Calculated properties

Within r2SCAN+U, NiHo2B4O10 (space group P2_1/c) is found to have a mean Bader basin volume (Ho) of 12.4 Å³, a mean Bader basin volume (Ni) of 8.7 Å³, a mean Bader basin volume (B) of 1.2 Å³ and a mean Bader basin volume (O) of 11.3 Å³. GaSO4F (space group C2/c) was studied in r²SCAN, where its mean Bader basin volume (Ga) equals 6.5 Å³, its mean Bader basin volume (S) equals 3.3 Å³, its mean Bader basin volume (O) equals 13.9 Å³ and its mean Bader basin volume (F) equals 13.2 Å³. Within r²SCAN, Sc4PTe3 (space group Cmmm) is found to have a mean Bader basin volume (Sc) of 12.1 Å³, a mean Bader basin volume (P) of 30.1 Å³ and a mean Bader basin volume (Te) of 37.4 Å³. the Mn-Rh-Ir compound MnRhIr2 (space group P4/mmm) was studied in r²SCAN, where its mean Bader basin volume (Mn) equals 9.2 Å³, its mean Bader basin volume (Rh) equals 13.9 Å³ and its mean Bader basin volume (Ir) equals 16.1 Å³.